Q: What does r2SCAN give for Sc2TiTaN4 [P2/m]?
A: The density of states at the Fermi level with spin-orbit coupling is 0.34 per eV per atom and the cohesive energy with SOC is 6.82 eV per atom.